Computed values

According to PBE, CuAu-ordered Al$_{0.5}$Ga$_{0.5}$As [No. 115] has a volume of the unit cell of 94.66 Å³ and a number of atoms in the cell of 4.
At the PBEsol level, orthorhombic NaLiCuAs [No. 40] shows a volume of the unit cell of 292.7 Å³ and a number of atoms in the cell of 16.
At the r2SCAN level, rhombohedral barium nitride [No. 167] shows a volume of the unit cell (hexagonal axes) of 794.4 Å³ and a number of formula units Z of 6.
At the SevenNet-l3i5 (machine-learned potential) level, tetragonal Mg$_{2}$Pd [No. 140] shows a volume of the unit cell of 230.2 Å³ and a number of formula units Z of 4.